DFT results

- BaCaV2O7 (Pnma), at 300 K: r2SCAN meta-GGA κL along a 0.70 W/m·K, κph ∥ b 1.0 W/m·K, lattice part of the thermal conductivity along c 0.81 W/m·K
- rhombohedral YLa3S6 (R-3), temperature: 600 K: r2SCAN+rVV10 κL along a 2.0 W/m·K, κph ∥ b 2.0 W/m·K, lattice part of the thermal conductivity along c 1.6 W/m·K
- tetragonal Zn2TiO4 (zinc orthotitanate) (P4_322), temperature: 300 K: r2SCAN meta-GGA phonon thermal conductivity 5.2 W/m·K, isotopically pure lattice thermal conductivity 5.3 W/m·K, lattice thermal conductivity κL for 100 nm grains 3.0 W/m·K, lattice thermal diffusivity αL 1.7 mm²/s, CV/V 3.01 MJ/(m³ K), specific-heat-weighted anharmonic phonon linewidth in percent of frequency 4.5
- trigonal CrNa3Cl6 (P-31c), temperature: 300 K: r2SCAN+U κL along a 0.88 W/m·K, κph ∥ b 0.88 W/m·K, lattice part of the thermal conductivity along c 1.0 W/m·K
- Y3InS6 (Pnnm), at 300 K: r2SCAN meta-GGA phonon thermal conductivity 1.6 W/m·K, isotopically pure lattice thermal conductivity 1.6 W/m·K, lattice thermal conductivity κL for 100 nm grains 1.4 W/m·K, lattice thermal diffusivity αL 0.90 mm²/s, CV/V 1.78 MJ/(m³ K), specific-heat-weighted anharmonic phonon linewidth in percent of frequency 2.7
- YMnTeO6 (C2/c), at 300 K: r2SCAN+U κL along a 8.4 W/m·K, κph ∥ b 8.7 W/m·K, lattice part of the thermal conductivity along c 6.8 W/m·K
- melanothallite (Cu2OCl2), temperature: 600 K: r2SCAN meta-GGA phonon thermal conductivity 2.0 W/m·K, isotopically pure lattice thermal conductivity 2.0 W/m·K, lattice thermal conductivity κL for 100 nm grains 1.7 W/m·K, lattice thermal diffusivity αL 0.87 mm²/s, CV/V 2.26 MJ/(m³ K), specific-heat-weighted anharmonic phonon linewidth in percent of frequency 5.0
- monoclinic CrI3 (chromium triiodide) (C2/m), temperature: 300 K: r2SCAN+U+rVV10 κL along a 3.2 W/m·K, κph ∥ b 3.1 W/m·K, lattice part of the thermal conductivity along c 0.97 W/m·K